Calculated properties

C6H4Br2S3 (P2_1/c, no. 14) by r2SCAN+rVV10 => NN C–H separation 1.09 Å, C–C nearest-neighbor distance 1.37 Å, NN C–S separation 1.71 Å, NN C–Br separation 1.87 Å
RbZnScTe3 (Cmcm, no. 63) by r2SCAN+rVV10 => NN Zn–Te separation 2.62 Å, NN Sc–Te separation 2.95 Å, NN Rb–Te separation 3.65 Å
La3Si (Cmcm, no. 63) by r2SCAN meta-GGA => NN La–Si separation 3.14 Å
Hf4MnRh3 (P4/mmm, no. 123) by r2SCAN meta-GGA => NN Hf–Mn separation 2.75 Å, NN Hf–Rh separation 2.77 Å
Au7P10I (P-62m) by r2SCAN meta-GGA => P–P nearest-neighbor distance 2.21 Å, NN Au–P separation 2.32 Å, NN Au–I separation 3.06 Å
CaRh2GeSi (I4mm) by r2SCAN meta-GGA => NN Rh–Si separation 2.36 Å, NN Rh–Ge separation 2.46 Å, NN Ca–Ge separation 3.16 Å
LaCo2GaN (Cmcm, no. 63) by r2SCAN meta-GGA => NN Co–N separation 1.81 Å, NN Co–Ga separation 2.46 Å, NN La–N separation 2.68 Å
NbTcSe4 (Cm, no. 8) by r2SCAN+rVV10 => NN Tc–Se separation 2.50 Å, NN Nb–Se separation 2.54 Å
NaW6CCl18 (P1) by r2SCAN+U+rVV10 => NN W–C separation 2.21 Å, NN W–Cl separation 2.38 Å, NN Na–Cl separation 2.75 Å
CsNaSrCl4 (P21/m) by r2SCAN+rVV10 => NN Na–Cl separation 2.59 Å, NN Sr–Cl separation 2.88 Å, NN Cs–Cl separation 3.31 Å
C10H7BF2N2O2 (P-1) by r2SCAN+rVV10 => NN C–H separation 1.08 Å, NN C–N separation 1.30 Å, NN C–O separation 1.32 Å, NN B–F separation 1.38 Å
Co2As2O7 (Cm, no. 8) by r2SCAN+U => NN As–O separation 1.67 Å, NN Co–O separation 2.04 Å
ZnMnSnO4 (Imma, no. 74) by r2SCAN+U => NN Zn–O separation 1.98 Å, NN Sn–O separation 2.04 Å, NN Mn–O separation 2.15 Å
Li3ScBr4Cl2 (C2, no. 5) by r2SCAN meta-GGA => NN Li–Cl separation 2.51 Å, NN Sc–Cl separation 2.51 Å, NN Sc–Br separation 2.63 Å
Zr3C (Immm, no. 71) by r2SCAN meta-GGA => NN Zr–C separation 2.28 Å
MnZr6I12 (R-3, no. 148) by r2SCAN+rVV10 => NN Mn–Zr separation 2.43 Å, NN Zr–I separation 2.90 Å
PmDyO2Se (P2_1/m, no. 11) by r2SCAN meta-GGA => NN Dy–O separation 2.20 Å, NN Pm–O separation 2.29 Å, NN Dy–Se separation 2.97 Å
Ca2MnGaSe5 (Cmc2_1, no. 36) by r2SCAN meta-GGA => NN Ga–Se separation 2.36 Å, NN Mn–Se separation 2.59 Å, NN Ca–Se separation 2.86 Å
EuRuSn3 (Pm-3n, no. 223) by r2SCAN meta-GGA => NN Ru–Sn separation 2.68 Å, NN Eu–Sn separation 3.40 Å
Cs2PaNp3O12 (P-1, no. 2) by r2SCAN+U => NN Np–O separation 1.95 Å, NN Pa–O separation 2.10 Å, NN Cs–O separation 3.37 Å
Rb2CuCl5 (I4mm, no. 107) by r2SCAN+rVV10 => NN Cu–Cl separation 2.22 Å, NN Rb–Cl separation 3.36 Å
RbSrHgBi (F-43m, no. 216) by r2SCAN+rVV10 => NN Rb–Bi separation 3.58 Å, NN Rb–Hg separation 3.58 Å, NN Sr–Hg separation 3.58 Å
Ag2HgGeTe2Se2 (C2) by r2SCAN+rVV10 => NN Ge–Se separation 2.38 Å, NN Ag–Se separation 2.58 Å, NN Ge–Te separation 2.62 Å, NN Hg–Te separation 2.79 Å
TaCuGe (Pnma, no. 62) by r2SCAN meta-GGA => NN Cu–Ge separation 2.38 Å, NN Ta–Ge separation 2.68 Å
BaLaMg2Sn2 (P-3m1, no. 164) by r2SCAN meta-GGA => NN Mg–Sn separation 2.90 Å, NN La–Mg separation 3.36 Å, NN Ba–Sn separation 3.74 Å
C10H12O2S4W (P-1, no. 2) by r2SCAN+rVV10 => NN H–C separation 1.09 Å, NN C–O separation 1.15 Å, C–C nearest-neighbor distance 1.37 Å, NN C–S separation 1.71 Å, NN W–C separation 1.99 Å
MnCo (R-3m, no. 166) by r2SCAN meta-GGA => Co–Co nearest-neighbor distance 2.47 Å, NN Mn–Co separation 2.53 Å
LaAsS (I4/mmm) by r2SCAN meta-GGA => As–As nearest-neighbor distance 2.82 Å, NN La–S separation 2.92 Å
HgUI4 (C2/c, no. 15) by r2SCAN+rVV10 => NN U–I separation 2.88 Å, Hg–Hg nearest-neighbor distance 3.39 Å
TiV2O7 (Pa-3) by r2SCAN meta-GGA => NN V–O separation 1.68 Å, NN Ti–O separation 1.94 Å
C3H2CuN7 (P2_1/c, no. 14) by r2SCAN+rVV10 => NN N–H separation 1.05 Å, NN C–H separation 1.08 Å, N–N nearest-neighbor distance 1.32 Å, NN C–N separation 1.33 Å, NN Cu–N separation 1.97 Å
Sc5Ga3 (P63/mcm) by r2SCAN meta-GGA => NN Sc–Ga separation 2.80 Å